Crystal  Symmetry  Case  Functional  Remark  Formation enthalpy [eV/atom]  experiment
In2GeSTe2  I4mm  -  SG4  doubtful: it includes the strain energy of another functional's geometry  -0.20  -
Tl4UPu3S8  R-3m  -  r2SCAN+rVV10  -  -1.48  -
Cs2PdTe2  Immm  -  r2SCAN+D3(BJ)-ATM  -  -0.98  -
ordered Sn0.5Ge0.5Se2  I-4  -  r2SCAN+rVV10  -  -0.34  -
Pb3Cd2S5  R-3m  -  DFT-PBEsol  -  -0.55  -
In2IrO5  Pnma  -  DFT (r2SCAN)  -  -1.37  -
Ca2Au3Ge  Pmm2  -  DFT (r2SCAN)  -  -0.74  -
SrAgSn  P63/mmc  -  DFT-PBEsol  -  -0.50  -
WNi5Ir6  Immm  -  DFT (r2SCAN)  -  -0.05  -
Sr3InP3  Cmce  -  r2SCAN+rVV10  -  -1.12  -
Y2Pd6As3  P-62m  -  DFT (r2SCAN)  -  -0.84  -
SiO2  I41/amd  started as I41/amd  optB86b-vdW  doubtful: it includes the strain energy of another functional's geometry  -2.87  SiO2 (alpha, P3121): formation enthalpy -3.1471 eV/atom (298 K)
m-Li2ZrO3  -  -  DFT (r2SCAN)  -  -2.96  formation enthalpy -1757.3 kJ/mol (298 K)
TaZrC2  R3m  -  hybrid DFT (HSE06)  -  -0.63  -
VMo3Se7Te  P3m1  -  DFT (LDA)  doubtful: it includes the strain energy of another functional's geometry  -0.65  -
Na3CaFe2(PO4)3  R-3c  -  r2SCAN+U  -  -2.49  -